Calculated properties

DFT (r2SCAN) predicts that Mg2Zn3S4Se in I-4m2, no. 119 has a cell volume (20 atoms) of 427.8 Å³ and a volume per atom of 21.39 Å³.

CHGNet 0.3.0 (machine-learned potential) predicts that Ba2WReO6 in Fm-3m, no. 225 has a cell volume (Z = 4) of 568.6 Å³ and a volume per atom of 14.22 Å³.

DFT (r2SCAN) predicts that spinel MnFe2O4 in Fd-3m has a cell volume of 605.4 Å³ and a number of formula units Z of 8.

DFT (r2SCAN) gives Ca2Fe3CoSi2P2 in C2, no. 5 a cell volume of 289.5 Å³ and a number of atoms in the cell of 20.

DFT (PBEsol) predicts that Au2Ge in P6_3/mmc, no. 194 has a cell volume (6 atoms) of 106.7 Å³ and a volume per atom of 17.78 Å³.

DFT (PBEsol) predicts that Ag3Cu3Sn2 in P-6m2, no. 187 has a cell volume of 129.2 Å³, a number of atoms in the cell of 8 and a volume per atom of 16.15 Å³.

GFN1-xTB (tight binding) gives SnGe in F222, no. 22 a cell volume of 489.3 Å³ and a number of formula units Z of 12.

hybrid DFT (HSE06) predicts that Ta2IrO6 in P-3m1 has a cell volume of 92.64 Å³ and a number of formula units Z of 1.